At the DFT-r2SCAN level, FeBe5 [F-43m] shows a total magnetization of 0.00 μB per formula unit. According to DFT-r2SCAN, SrIrSi [I41md] has a total magnetic moment per formula unit of 0.00 μB.